Computed values

r2SCAN with HSE06 band edges gives substitutional N on the S site (N_S) in orthorhombic SrSnS3 (Pnma, no. 62) (multiplicity 4, Wyckoff letter c, fractional position 0.47, 0.25, 0.1) a zero phonon line (electron capture at charge 0) of 0.91 eV, a mean phonon energy (electron capture at charge 0) of 28 meV and a classical barrier to nonradiative capture (electron capture at charge 0) of 0.06 eV.
DFT-r2SCAN gives orthorhombic Sc2(TeO3)3 (Pnma, no. 62) an energy above hull of 0.0 meV/atom, a cohesive energy of 4.98 eV/atom, a density of 5.18 g/cm³ and a formation energy with spin-orbit coupling of -2.080 eV/atom.
DFT-r2SCAN predicts that α-cristobalite SiO2 (P41212) (at 300 K) has an isochoric heat capacity of 1.71 MJ/(m³ K).
r2SCAN+U predicts that monoclinic MgV3O4F4 (Pm, no. 6) has a computed least direct gap slope with log volume of 1.04 eV, a log moment slope with log volume of 0.13 and a hydrostatic bulk modulus of 74.0 GPa.
DFT-r2SCAN predicts that cubic SrCr3O4 (Pm-3n, no. 223) has an energy of formation of -2.19 eV/atom.
r2SCAN+rVV10 gives orthorhombic CsCu2Br3 (Cmcm, no. 63) an electrons per atom (filled shells, Cs 5p) of 6.0, a band centre from the valence band top (filled shells, Cs 5p) of -8.51 eV, an electrons per atom (filled shells, Cu 3d) of 9.9, a band centre from the valence band top (filled shells, Cu 3d) of -1.23 eV, an electrons per atom (filled shells, Br 4p) of 5.6 and a band centre from the valence band top (filled shells, Br 4p) of -3.73 eV.
DFT (LDA) gives orthorhombic BeHgMnTe3 (Imm2, no. 44) (remark: not the ground state) a largest spin moment on one atom of 4.102 μB.
DFT-r2SCAN gives Zn2GaO2N (Cmc21) a density of 5.83 g/cm³, an energy above competing phases of 18 meV/atom and a cohesive energy of 4.01 eV/atom.
DFT-PBEsol predicts that tetragonal HoSe (I4/mmm, no. 139) (under uniaxial strain of +2% in the [100] direction) (remark: doubtful) has a density of states within about 0.4 eV of the Fermi level of 2.607 states/eV per atom, an energy relative to the unstrained cell of 15.37 meV/atom and a uniaxial stress, positive in tension of 1.753 GPa.
DFT-r2SCAN gives monoclinic BaSrScGaO5 (Cc, no. 9) a computed least direct gap of 3.53 eV.
DFT-PBEsol gives orthorhombic Rh2Sn3Pb (Fmm2, no. 42) a lowest optical phonon at the zone centre (negative if imaginary) of 83.90 cm⁻¹.
DFT-r2SCAN predicts that rhombohedral TiSi4C5 (R3m, no. 160) has a mean electron mass of 0.52 m_e.
DFT-r2SCAN predicts that rhombohedral Ba3Rh2IrO9 (R-3m, no. 166) has a nearest neighbours (Ir–O) of 2.00 Å, a nearest neighbours (Rh–O) of 2.01 Å and a nearest neighbours (Ba–O) of 2.89 Å.
DFT-HSE06 gives orthorhombic NbW3 (Immm, no. 71) a lowest optical phonon at the zone centre (negative if imaginary) of 157.8 cm⁻¹.
r2SCAN+rVV10 predicts that RbY2AgS4 (Cmcm) has a field gradient Vzz (Y) of 2.00 ×10²¹ V/m² and a field gradient's asymmetry (Y) of 0.05.
r2SCAN+rVV10 predicts that CsCu2VBr8 (C2/m) has a net moment of 0.00 μB/atom.
DFT-HSE06 predicts that cubic HfAgCu4 (F-43m, no. 216) has a bulk modulus of 137 GPa.
DFT-r2SCAN gives Sn-119 Moessbauer spectrometry of rhombohedral MgIn12Sn6 (R-3, no. 148) an isomer shift against CaSnO3 or SnO2 (Sn) of 2.66 mm/s, a quadrupole splitting (Sn) of -0.71 mm/s, a field gradient Vzz (Sn) of 8.00 ×10²¹ V/m² and a field gradient's asymmetry (Sn) of 0.63.
r2SCAN+U gives rhombohedral YBi2NiO6 (R3, no. 146) an energy of formation of -1.82 eV/atom.
r2SCAN with HSE06 band edges gives Mg on Ac's site in TmAcWO6 (P312) (in the growth that favours it most) a formation energy with Fermi level in mid gap of 2.22 eV.
DFT-r2SCAN gives Sc2WN4 (Fd-3m) a density of 6.43 g/cm³ and a cohesive energy of 6.44 eV/atom.
DFT-r2SCAN predicts that VNiRhPt (I-4m2) has a nearest neighbours (Ni–Rh) of 2.62 Å, a nearest neighbours (V–Pt) of 2.62 Å and a nearest neighbours (V–Rh) of 2.62 Å.
r2SCAN+rVV10 predicts that Sr2NiP (R3m) has an energy above hull of 64 meV/atom, a cohesive energy of 3.84 eV/atom and a density of 3.93 g/cm³.
DFT-HSE06 gives CaGe2O5 (P-1) an energy of formation of -2.15 eV/atom.
DFT-r2SCAN predicts that Ho2Hg3Pb3 (Pmmm) has a bulk modulus of 61 GPa.
DFT-r2SCAN gives orthorhombic Ba2SnS3F2 (Pnma, no. 62) (for T = 600 K) a lattice thermal conductivity of 1.3 W/(m K), an isotopically pure lattice thermal conductivity of 1.3 W/(m K), a lattice thermal conductivity in 100 nm grains of 1.0 W/(m K), a lattice thermal diffusivity of 0.76 mm²/s, an isochoric heat capacity of 1.69 MJ/(m³ K) and a heat capacity weighted anharmonic linewidth percent of frequency of 4.9.
DFT-r2SCAN predicts that monoclinic BaCa2F6 (C2/m, no. 12) has a field gradient Vzz (Ba) of -10.9 ×10²¹ V/m², a field gradient's asymmetry (Ba) of 0.94, a quadrupole coupling size (Ba) of 61.9 MHz, a highest NQR line (Ba) of 35.2 MHz, a field gradient Vzz (Ca) of -2.08 ×10²¹ V/m² and a field gradient's asymmetry (Ca) of 0.51.
r2SCAN+U predicts that triclinic FeV4O12 (P1, no. 1) has a distance to the next valence band of its spin of 0.06 eV.
DFT-PBEsol gives orthorhombic Ti2CN (Pmmn, no. 59) an energy of formation of -1.46 eV/atom.
DFT-r2SCAN gives hexagonal Ti3FePd2Al3 (P-62m, no. 189) a unscreened plasma energy of free electrons of 2.46 eV, a least unscreened plasma energy over polarisations of 1.71 eV, a lowest plasmon of 15.77 eV, a sunlight absorbed by an opaque piece of 46 %, a daylight through a 10 nm film of 22 % and a width of hyperbolic range of 0.00 eV.
DFT-PBEsol gives brownmillerite Sr2In2O5 (Ima2) a net moment of 0.00 μB/atom.
DFT-HSE06 predicts that substitutional Ta on the Al site (Ta_Al) in amorphous AlN (site-averaged) (remark: this method missed its lab check in oxides; a learned potential made the glass) has a vertical level above valence band (charge +2 to +1) of 2.93 eV, a vertical level below conduction band (charge +2 to +1) of 0.62 eV, a vertical level above valence band (charge +1 to +2) of 1.13 eV, a vertical level below conduction band (charge +1 to +2) of 2.39 eV, a vertical level above valence band (charge +1 to 0) of 3.48 eV and a vertical level below conduction band (charge +1 to 0) of 0.08 eV.